Q: What does PBE give for Hf2Zr2C3N (R3m)?
A: The unit cell volume (hexagonal axes) is 302.6 Å³ and the number of formula units Z is 3.

Q: What does PBEsol give for orthorhombic scandium rhodium silicide ScRh2Si2 (#69)?
A: The unit cell volume (Z = 4) is 303.7 Å³ and the volume per atom is 15.18 Å³.

Task: estimate the MACE-MPA-0 (machine-learned potential) result for monoclinic nickel copper tin antimonide Ni2Cu4SnSb7 (#6).
Answer: volume of the unit cell (14 atoms) 291.6 Å³

Task: estimate the PBEsol result for CoS2 (Pa-3).
Answer: unit cell volume 157.3 Å³, number of atoms in the cell 12 and volume per atom 13.11 Å³

Q: What does PBEsol give for Cs3PtC2 (P-31m)?
A: The unit cell volume (12 atoms) is 431.8 Å³.

Q: What does r2SCAN give for Ni12AlP3 (P4/mmm)?
A: The cell volume (Z = 1) is 167.5 Å³.

Task: estimate the MACE-MPA-0 (machine-learned potential) result for double perovskite Sc2MnNiO6.
Answer: unit cell volume (20 atoms) 206.7 Å³

Q: What does vdW-DF-cx give for orthorhombic HfSiCSn (#25)?
A: The cell volume V (Z = 1) is 73.19 Å³.

Q: What does r2SCAN give for orthorhombic BaAg3Al2 intermetallic (#63)?
A: The cell volume is 537.1 Å³ and the number of atoms in the cell is 24.

Task: estimate the r2SCAN+U result for monoclinic sodium copper oxide NaCuO2 (#12).
Answer: unit cell volume 90.72 Å³ and number of atoms in the cell 8

Q: What does SevenNet-0+D3(BJ) (machine-learned potential) give for tetragonal barium tin titanium oxide BaSnTi2O6 (#99) (remark: doubtful: it relaxed to a cell whose proportions differ from the given one's by over 8%)?
A: The cell volume is 130.3 Å³ and the number of atoms in the cell is 10.

Task: estimate the r2SCAN result for tetragonal Pd2PtAg9 intermetallic (#123).
Answer: volume of the conventional unit cell (Z = 1) 199.3 Å³ and volume per atom 16.61 Å³

Q: What does r2SCAN give for rhombohedral MgIn6Ti(BO3)8 (#148)?
A: The unit-cell volume (hexagonal axes) is 1223 Å³ and the number of atoms in the cell is 120.

Task: estimate the PBEsol result for In2GaBSb4 (I-42m).
Answer: unit-cell volume 452.1 Å³ and number of atoms in the cell 16

Task: estimate the r2SCAN result for Y2ZnGeO6 (I41/a).
Answer: unit cell volume (160 atoms) 1998 Å³

Task: estimate the PBEsol0 result for rhombohedral scandium molybdenum oxide Sc6MoO12 (#148).
Answer: cell volume (hexagonal axes, Z = 3) 625.8 Å³ and volume per atom 10.98 Å³

Task: estimate the HSE06+D3 result for hexagonal Laves phase NbFe2.
Answer: unit cell volume 164.8 Å³ and number of formula units Z 4

Q: What does r2SCAN give for rhombohedral Al5P3As2 (#160)?
A: The unit cell volume (hexagonal axes) is 642.2 Å³ and the number of formula units Z is 3.

Task: estimate the PBEsol result for PbLaAlS4 (P21/m).
Answer: cell volume V 327.7 Å³ and number of atoms in the cell 14

Task: estimate the PBEsol result for triclinic LiCaC2N (#1).
Answer: volume of the unit cell (Z = 2) 120.6 Å³

Task: estimate the HSE06 result for LaAu2Zn2 (I4/mmm).
Answer: conventional cell volume (Z = 2) 212.3 Å³

Task: estimate the r2SCAN result for tetragonal strontium nickel silicide Sr2Ni4Si3 (#119).
Answer: unit cell volume 316.5 Å³ and number of atoms in the cell 18

Task: estimate the HSE06 result for tetragonal iron aluminum silicide Fe2AlSi (#123).
Answer: unit cell volume (Z = 1) 42.44 Å³ and volume per atom 10.61 Å³

Task: estimate the PBE result for tetragonal Sc2Ni2In intermetallic (#127).
Answer: volume of the conventional unit cell 172.6 Å³, number of formula units Z 2 and volume per atom 17.26 Å³